{"formula": "SnMo2S3Se3", "sg": "P3m1, #156", "xc": "rev-vdW-DF2", "unit cell volume (Z = 1) [Å³]": 185.6}
{"formula": "gallium nitride", "xc": "DFT-r2SCAN", "volume of the unit cell (4 atoms) [Å³]": 45.44}